Calculated properties

compound, symmetry, method, energy separation to the next valence band of the same spin [eV]
Ag3Cd2RuO6, C2/m, DFT (r2SCAN), 0.00
Ca2VWO6, P21/c, r2SCAN+U, 0.01
Ba4Mn2O7, Cmce, r2SCAN+U, 0.21
Li2GaVO4, P-1, r2SCAN+U, 0.00